First-principles data

Formula & Space group & Case & Functional & Result \\
\hline
Ba2MgH6 & P-3m1 & - & r2SCAN & NN Mg–H separation 1.97 angstrom; NN Ba–H separation 2.74 angstrom \\
ZrTiNbGa & Cmm2 & - & HSE06 & electronic density of states near the Fermi level (within about 0.4 eV) 0.843 states/eV per atom \\
MnInBr3 & Pnma & - & r2SCAN+U+rVV10 & elastic constant C44 12.2 GPa; elastic constant C55 11.9 GPa; elastic constant C66 18.1 GPa \\
AlSbSeCl4 & I-4 & - & r2SCAN+rVV10 & energy above the convex hull 7 meV/atom; atomization energy per atom 3.41 eV atom⁻¹; density 3.18 g/cm³; formation energy with SOC -1.332 eV atom⁻¹ \\
Ag3AuSe2 & R32 & - & r2SCAN & density-of-states mass of conduction electrons 0.29 m0; effective density of states at the conduction band edge at 300 K 4e+18 cm⁻³; energy separation to the next conduction band 1.11 eV; hole effective mass mh* 0.93 m0; hole DOS mass mdh 1.7 m0; hole effective density of states (Nv) at 300 K 5.8e+19 cm⁻³ \\
Hf3Al2B4 & R32 & - & LDA & electronic density of states near the Fermi level (within about 0.2 eV) 0.126 states/eV per atom \\
Zn3GaO4 & I-42m & - & r2SCAN & volume-normalized absorption cross section of a small nanosphere in water (400–700 nm) 3.3 μm²/μm³; volume-normalized absorption cross section of a small nanosphere in water (700–1350 nm) 56 μm²/μm³ \\
SrAg2SnF8 & P2/m & - & r2SCAN & hole effective mass along the b axis 4.0 m0; mh* (∥ c) 14 m0 \\
Ti5VSb2 & P-4m2 & - & r2SCAN & log-log slope of magnetic moment versus volume 1.85; bulk modulus of elasticity 123 GPa \\
FeAl(BO3)2 & R32 & - & Boltzmann equation in r2SCAN+U & proportion of κ_lat due to intermode phonon tunnelling at 300 K (Boltzmann transport, r²SCAN+U) 3.00 %; r2SCAN+U BTE mode-averaged phonon linewidth normalized by frequency at 300 K 0.80 % \\
CaCu2Al & R-3m & - & PBEsol & incompressibility 61 GPa \\
AgCuSc2Te4 & R3m & temperature: 300 & Boltzmann equation in PET-MAD, on a structure that the potential relaxed and DFT didn't & mode-averaged relative phonon linewidth ⟨Γ/ω⟩ (MLFF + BTE, 300 K) 8.42 % \\